DFT results

Calculations on tetragonal YCo4Ga8 (space group I4/mmm) with GGA-PBE yield a magnetic moment of 0.00 μB per formula unit.
Calculations on trigonal Ba2HOI (space group P3m1) with r2SCAN+rVV10 yield a total spin moment of 0.00 μB per formula unit.
With r²SCAN, we obtain for trigonal Ta2C (space group P-31m) a total spin moment per formula unit of 0.00 μB.
With r²SCAN, we obtain for KLaSiS4 (space group P21) a total magnetic moment of 0.00 μB per formula unit.
With r2SCAN+SOC, we obtain for hexagonal VO (space group P-62m) (remark: other calculations of this phase find no net moment) a total spin moment per formula unit of 1.03 μB.
With optB86b-vdW, we obtain for triclinic H3Br4O2Cl (space group P1) a total magnetic moment of 0.00 μB per formula unit.
Calculations on Mg24Zn4CrV3O32 (space group P4/mmm) with r2SCAN+U (remark: the magnetic order is undecided) yield a total spin moment of 1.00 μB/formula unit.
With r²SCAN, we obtain for tetragonal KLiF2 (space group P4/nmm) a total spin moment per formula unit of 0.00 μB.
Calculations on FrLuCuS3 (space group Cmcm) with r2SCAN+rVV10 yield a magnetic moment of 0.00 μB/formula unit.
Calculations on rhombohedral CsGeBr3 (space group R3m) with HSE06+D3 yield a net moment per formula unit of 0.00 μB.
Calculations on Ti2AgC (space group Pmmn) with r²SCAN yield a total spin moment of 0.00 μB/formula unit.
Calculations on Ni8P (space group I4/mmm) with r²SCAN yield a magnetic moment of 4.07 μB per formula unit.
Calculations on Mo2PtCo5 (space group Amm2) with mBEEF (remark: another spin order may be lower) yield a total magnetic moment per formula unit of 4.44 μB.
With r2SCAN+rVV10, we obtain for monoclinic Hf3Te5 (space group C2/c) a M_tot per f.u. of 0.00 Bohr magnetons.
Calculations on orthorhombic perovskite NaMnF3 with HSE06 (remark: in its own antiferromagnetic order) yield a total spin moment of 0.00 μB per formula unit.
With WC, we obtain for Sr3RuO6 (space group C2/m) (remark: another spin order may be lower) a magnetic moment of 1.99 μB/formula unit.
With HSE06, we obtain for cubic V4CuTe8 (space group F-43m) a M_tot per f.u. of 7.00 Bohr magnetons.
Calculations on ZnGaGeN3 (space group Pna21) with r²SCAN yield a net magnetic moment of 0.00 μB per formula unit.
Calculations on hexagonal La6MnSb2 (space group P-62m) with r2SCAN+rVV10 yield a total spin moment of 1.25 μB per formula unit.
Calculations on cubic Hf2FeCu (space group Fm-3m) with r²SCAN yield a magnetic moment of 0.34 μB per formula unit.
With r²SCAN, we obtain for Li17MnHfTa17O36 (space group Cm) (remark: the magnetic order is undecided) a net magnetic moment of 5.00 μB per formula unit.
Calculations on beta-ZrMo2O8 with r²SCAN yield a total magnetic moment per formula unit of 0.00 μB.
With r2SCAN+rVV10, we obtain for tetragonal Ba2AuBi (space group I4/mmm) a net magnetic moment of 0.00 μB per formula unit.
Calculations on orthorhombic PdPt2Au (space group Cmmm) with r²SCAN yield a net magnetic moment of 0.00 μB per formula unit.